Calculated properties

* PbBrCl (space group Pmn21): r²SCAN unit-cell volume 191.2 Å³, number of atoms in the cell 6
* Ir2Ga13 (space group P-1, No. 2): r²SCAN conventional cell volume (Z = 1) 262.7 Å³
* Ba4HfTi3O12 (space group R-3m, No. 166): r²SCANh cell volume (hexagonal axes) 837.0 Å³, number of atoms in the cell 60
* Si3C5 (space group P-43m, No. 215): GGA-PBE unit cell volume 74.40 Å³, number of atoms in the cell 8